First-principles data

formula, symmetry, method, result
cubic PrMg3Zn4, #229, r²SCAN, unit cell volume (Z = 2) 322.2 Å³
β-Al2TiO5, -, r²SCAN, unit cell volume (32 atoms) 324.7 Å³; volume per atom 10.15 Å³
orthorhombic NiPd2S2, #72, r²SCAN, unit cell volume 290.2 Å³; number of formula units Z 4; volume per atom 14.51 Å³
In3GaSe4, Pm-3m, MACE-MPA-0 (machine-learned potential), unit cell volume (8 atoms) 201.9 Å³
Sc2Re, Cmcm, r²SCAN, unit cell volume (Z = 4) 238.1 Å³; volume per atom 19.84 Å³
Cs2CdP2O7, C2/c, r²SCAN, unit cell volume 755.5 Å³; number of formula units Z 4
orthorhombic Sc2SnO4, #29, r2SCAN+rVV10, unit cell volume 391.4 Å³; number of formula units Z 4
rhombohedral Bi2FeGaO6, #146, GGA-PBEsol, unit cell volume (hexagonal axes) 367.2 Å³; number of atoms in the cell 30; volume per atom 12.24 Å³
orthorhombic Co2PtAl, #47, EAM (force field), unit cell volume 52.66 Å³; number of formula units Z 1
tetragonal CaTh2Sc, #123, r²SCAN, unit cell volume 128.3 Å³; number of atoms in the cell 4; volume per atom 32.08 Å³
tetragonal CaPd2Ge2, #139, GGA-PBE, unit cell volume (10 atoms) 192.6 Å³
tetragonal Ca8LiPd3, #89, r2SCAN+D3(BJ)-ATM, unit cell volume 342.5 Å³; number of formula units Z 1
rutile GeO2, #136, MACE-MPA-0+D3(BJ) (machine-learned potential), unit cell volume 57.38 Å³; number of formula units Z 2; volume per atom 9.563 Å³
Cs3InBiAs, Ima2, r2SCAN+rVV10, unit cell volume (Z = 4) 1056 Å³; volume per atom 44.02 Å³
monoclinic Sr2NiZn2, #12, r²SCAN, unit cell volume (20 atoms) 515.0 Å³
cubic GaAl3P4, #215, r²SCAN, unit cell volume 163.6 Å³; number of formula units Z 1
monoclinic Sr2CuN2O8, #12, r²SCAN, unit cell volume 336.5 Å³; number of atoms in the cell 26
CuAu-I-type MnPd, -, GGA-PBE, unit cell volume (Z = 1) 29.59 Å³; volume per atom 14.80 Å³
hexagonal LiAg2, #191, r²SCAN, unit cell volume (Z = 1) 52.50 Å³; volume per atom 17.50 Å³
cubic Ag4Cu4Bi3Sb, #215, HSE, unit cell volume (12 atoms) 250.6 Å³
tetragonal Pt2CuIn, #123, r²SCAN, unit cell volume (Z = 1) 61.87 Å³
rhombohedral Mg2Ni3O8, #166, r2SCAN+U, unit cell volume (hexagonal axes) 403.6 Å³; number of atoms in the cell 39
tetragonal PdCuMg2, #123, rev-vdW-DF2, unit cell volume (Z = 1) 64.20 Å³; volume per atom 16.05 Å³
Ta2AuMg, P4/mmm, LDA, unit cell volume 68.87 Å³; number of formula units Z 1